{"formula": "PdTeSe", "sg": "P-3m1", "case": "2 + 2 superlattice", "xc": "HSEsol", "theoretical band gap E_g [eV]": 0.00}
{"formula": "FrSc(SeO4)2", "sg": "P-3", "case": "Cl on O's site, site 2d at 1/3 2/3 0.13", "xc": "r²SCAN with HSE06 band edges", "(0/1-) thermodynamic transition level above the valence band edge [eV]": 3.08, "(0/1-) thermodynamic transition level below the conduction band edge [eV]": 3.14}
{"formula": "monoclinic P2Se", "sg": "P21/m", "xc": "r²SCAN+rVV10", "bulk modulus divided by modulus of rigidity": 1.14, "speed of sound (longitudinal) [km/s]": 4.35, "sound velocity v_T (shear mode) [km/s]": 2.77, "average sound speed v_avg [km/s]": 3.04, "θ_D [K]": 327, "amorphous limit of the lattice thermal conductivity [W/m-K]": 0.72}
{"formula": "orthorhombic La3Cu4Sn2Ge2", "sg": "Immm", "xc": "DFT (r2SCAN)", "400–700 nm absorption cross section per volume of a sphere in water in the small-particle limit [μm²/μm³]": 12, "700–1350 nm absorption cross section per volume of a sphere in water in the small-particle limit [μm²/μm³]": 4.4}
{"formula": "orthorhombic CuAlHfS4", "sg": "Imma", "xc": "HSE06 + spin-orbit coupling", "n_i at 600 K [per cm³]": 1.1e+15, "n_i at 900 K [per cm³]": 8.1e+16}
{"formula": "TlCu2SeS2", "sg": "Cc", "xc": "DFT (r2SCAN)", "ΔE_f [eV atom⁻¹]": -0.30}
{"formula": "tetragonal SnSi2", "sg": "I-4m2", "case": "at 4 GPa", "xc": "HSE12", "theoretical lowest direct band-gap energy E_dir [eV]": 0.974}
{"formula": "rhombohedral Sr4MgIn3", "sg": "R-3m", "xc": "DFT (r2SCAN)", "magnetic moment per atom [μ_B/atom]": 0.00}